Calculated properties

r2SCAN gives Ir3TiMg2 (Cmmm) a mean atoms-in-molecules (AIM) charge on Mg of 1.62 e, a mean atoms-in-molecules (AIM) charge on Ti of 1.62 e and a mean atoms-in-molecules (AIM) charge on Ir of -1.62 e.